First-principles data

- orthorhombic intermetallic ZrPd2Pt5 (Fmmm, no. 69): r2SCAN meta-GGA energy above hull 34 meV/atom, cohesive energy 5.85 eV/atom, states at Fermi level 0.84 per eV per atom, unenhanced Sommerfeld coefficient 15.76 mJ/(mol K²), density 16.9 g/cm³, formation energy with spin-orbit coupling -0.540 eV/atom
- cubic Laves phase Co2Hf: r2SCAN meta-GGA vibrational entropy (50 K) 9.0 J/(mol K), vibrational entropy (100 K) 30.3 J/(mol K), vibrational entropy (200 K) 68.7 J/(mol K), vibrational entropy (298 K) 95.7 J/(mol K), vibrational entropy (600 K) 145.8 J/(mol K), vibrational entropy (1000 K) 183.6 J/(mol K)
- ThPSe (P4/nmm): r2SCAN meta-GGA energy above hull 53 meV/atom, cohesive energy 5.59 eV/atom, states at Fermi level 0.20 per eV per atom, unenhanced Sommerfeld coefficient 1.41 mJ/(mol K²), density 8.07 g/cm³, formation energy with spin-orbit coupling -1.631 eV/atom
- Ta3CP (Cmcm): r2SCAN meta-GGA energy above hull 74 meV/atom, cohesive energy 7.73 eV/atom, states at Fermi level 0.48 per eV per atom, unenhanced Sommerfeld coefficient 5.60 mJ/(mol K²), density 14.01 g/cm³, formation energy with spin-orbit coupling -0.757 eV/atom